Calculated properties

hybrid DFT (HSE06) predicts that the (101) surface of AlAg2 in #129 (11.1 Å thick) has an electron work function of 4.1 eV.

AM05 predicts that a thin film exposing the (110) face of AlCa2Sr (~8 Å thick, indexed on the ordered crystal's axes, outermost Ca replaced by Y) has an electron work function of 2.4 eV.